* V<sub>2.5</sub>Ti<sub>2.5</sub>Te<sub>4</sub> (No. 87), randomly substituted solid solution: r2SCAN meta-GGA average first-neighbour Ti–Ti interatomic distance 2.90 angstrom, mean Ti–V NN distance 2.90 angstrom, mean Ti–Te NN distance 2.86 angstrom, average first-neighbour V–V interatomic distance 2.83 angstrom, mean V–Te NN distance 2.84 angstrom
* MnRuTa<sub>2</sub> (No. 225): HSE06 hybrid DFT wavenumber of the lowest-lying optical phonon at the Brillouin zone centre (negative if imaginary) 141.1 cm-1
* Hf<sub>3</sub>O<sub>12</sub>Pb<sub>4</sub>Ti (No. 6): r2SCAN meta-GGA self-trapped electron level depth 1.47 eV, E<sub>ST</sub> (electron) 0.66 eV, E<sub>ST</sub> (electron localised on a metal or metalloid) 0.66 eV
* AlCaF<sub>6</sub>Li (No. 163): AM05 bulk modulus B<sub>0</sub> 67 GPa
* NiGeO3 (Pmma): r²SCAN+U stiffness coefficient c<sub>44</sub> 68.7 GPa, stiffness coefficient c<sub>55</sub> 11.2 GPa, stiffness coefficient c<sub>66</sub> 48.8 GPa
* Zn2Sb2O7 (Fd-3m), no spin: r2SCAN meta-GGA computed energy band gap 2.0 eV
* KRhS<sub>3</sub>V (No. 11): r²SCAN shifted to the HSE06 gap refractive index n (λ → ∞) 3.32, ε<sub>inf</sub> 11.1, refractive index at 589 nm 2.78, long-wavelength refractive-index anisotropy 1.309, birefringence (λ = 589 nm) 1.061, direct absorption onset at α = 1 μm⁻¹ 1.10 eV
* AgRuW<sub>2</sub> (No. 65): PET-OMAD-S (machine-learned potential) Hill shear modulus 103.9 GPa, Young's modulus E in the Hill approximation 276.6 GPa, Poisson's ratio ν<sub>H</sub> in the Hill approximation 0.331, polycrystalline longitudinal sound velocity 5.088 km s⁻¹, polycrystalline transverse sound velocity 2.557 km s⁻¹, θ<sub>D</sub> from elastic constants 345.7 K
* Ba<sub>2</sub>O<sub>3</sub>Sr (No. 71), vacancy on the barium sublattice, at the chemical potential limit most favorable to the defect: r²SCAN with HSE06 band edges formation energy with the Fermi level at midgap 0.45 eV
* Ag<sub>2</sub>F<sub>5</sub>Pd (No. 15): r2SCAN meta-GGA net spin moment 0.0 μ_B/atom
* ErPPd (No. 62): r²SCAN with spin–orbit coupling (remark: The undoped crystal's own electrons and holes change the coefficient by 10 μV/K or more up to 10¹⁹ per cm³ at 300 K, up to 10²⁰ at 600 K and up to 10²⁰ at 900 K, and the second set's often at heavier doping and lower temperature too. Those values, of which some even have their sign reversed, hang on the overlap, and on giving electrons and holes the same relaxation time. r2SCAN can close a real gap. In the DFT code and without spin-orbit coupling, HSE06 gives these bands no gap) undoped electrical conductivity over relaxation time along the c axis at 300 K 3.3 ×10¹⁸ per Ω m s, undoped electrical conductivity over relaxation time along the c axis at 600 K 7.4 ×10¹⁸ per Ω m s, undoped electrical conductivity over relaxation time along the c axis at 900 K 12 ×10¹⁸ per Ω m s
* amorphous Zr38Nb33Hf29 oxide: r²SCAN+rVV10 (remark: a learned potential made the glass; this method failed its lab check; its conductivities tend to be low) κ<sub>AF</sub> at 300 K 0.886 W/m-K, thermal diffusivity coefficient at 300 K 0.364 mm²/s
* CaP<sub>2</sub>Sr (No. 189): r²SCAN with spin–orbit coupling (remark: The undoped crystal's own electrons and holes change the coefficient by 10 μV/K or more up to 10¹⁹ per cm³ at 900 K, and the second set's often at heavier doping and lower temperature too. Those values hang on the gap, and on giving electrons and holes the same relaxation time. r2SCAN usually makes a gap too narrow. HSE06 gives these bands a gap of 1.11 eV) undoped thermopower S at 600 K with relaxation time inversely proportional to the DOS 27 uV/K, undoped thermopower S at 900 K with relaxation time inversely proportional to the DOS 73 uV/K
* A-La<sub>2</sub>O<sub>3</sub>, defect pair of a hydrogen interstitial defect and a hydrogen interstitial defect: r2SCAN meta-GGA metastable (−/2−) defect level above the top of the valence band 1.67 eV
* AuBiCa<sub>4</sub> (No. 11): r2SCAN meta-GGA DOS at the Fermi level 0.34 per eV per atom
* Li2AgSb (F-43m): r²SCAN shifted to the HSE06 gap refractive index n (λ → ∞) 3.81, ε<sub>inf</sub> 14.6, refractive index at 589 nm 4.35, direct absorption onset at α = 1 μm⁻¹ 0.93 eV, computed absorption onset relative to the band gap 0.09 eV, direct absorption onset at α = 10 μm⁻¹ 1.52 eV
* CdGeK<sub>2</sub>S<sub>4</sub> (No. 5): r2SCAN meta-GGA wavenumber of the lowest-lying optical phonon at the Brillouin zone centre (negative if imaginary) 60.47 cm-1, ε<sub>∞</sub> (isotropic average) 4.196, directionally averaged long-wavelength refractive index 2.049
* As<sub>3</sub>Ga<sub>4</sub>P (No. 215), electrons in the conduction band: r²SCAN with spin–orbit coupling peak thermoelectric power factor per relaxation time at 300 K 17 ×10¹⁰ W/(m K² s), peak thermoelectric power factor per relaxation time at 600 K 59 ×10¹⁰ W/(m K² s), peak thermoelectric power factor per relaxation time at 900 K 120 ×10¹⁰ W/(m K² s)
* Ga<sub>5</sub>Sn (No. 65): r2SCAN meta-GGA calculated density 6.56 g/cm³
* B<sub>4</sub>C<sub>3</sub>Rh<sub>4</sub>Y<sub>3</sub> (No. 139): r2SCAN meta-GGA number of electrons in occupied 2p states per C atom 3.3, centre of gravity of the occupied C 2p states with respect to the Fermi energy -2.87 eV
* C (Fd-3m), +1.2% uniaxial strain along [111]: r2SCAN meta-GGA wavenumber of the lowest-lying optical phonon at the Brillouin zone centre (negative if imaginary) 1287 cm-1, ε<sub>∞</sub> (isotropic average) 5.802, directionally averaged long-wavelength refractive index 2.409, optical birefringence (extraordinary minus ordinary) 0.034 [measured: unstrained C (diamond, Fd-3m): electronic permittivity 5.5 (300 K), refractive index 2.42 (at 514.5 nm); unstrained C (graphite, P63/mmc): size of the birefringence 0.5 (single crystal)]
* AuRh<sub>2</sub>Zr<sub>2</sub>(100) (No. 127), 7.3 Å thick film: HSE06 hybrid DFT (remark: doubtful: it includes the strain energy of another functional's geometry) surface energy per unit area 1.9 J m-2
* NiTe (No. 166): DFT-LDA wavenumber of the lowest-lying optical phonon at the Brillouin zone centre (negative if imaginary) 86.41 cm-1
* rock-salt PoSr: r²SCAN with spin–orbit coupling intrinsic conductivity per unit relaxation time (σ/τ) at T = 600 K 6e-05 ×10¹⁸ per Ω m s, intrinsic conductivity per unit relaxation time (σ/τ) at T = 900 K 0.0052 ×10¹⁸ per Ω m s